copper germanide (Cu<sub>2</sub>Ge<sub>3</sub>) (space group P6<sub>3</sub>/mmc, #194) by PET-OMAD-S (machine-learned potential) -> unit cell volume (Z = 2) 159.2 Å³, volume per atom 15.92 Å³
cesium calcium arsenide (CsCaAs) (space group P6<sub>3</sub>/mmc, #194) by r²SCAN+rVV10 -> unit cell volume 236.5 Å³, number of formula units Z 2
Hf5ZrCu10 (space group I4mm) by DFT-r2SCAN -> unit cell volume 490.6 Å³, number of atoms in the cell 32
Sn3Nb2SSe9 (space group P3m1) by rev-vdW-DF2 -> unit cell volume 360.4 Å³, number of formula units Z 1